compound & space group & theory & γ [mJ/(mol K²)] \\
\hline
NbSn$_2$SSe$_5$ & P3m1 & PBEsol+DMFT & 8.919 \\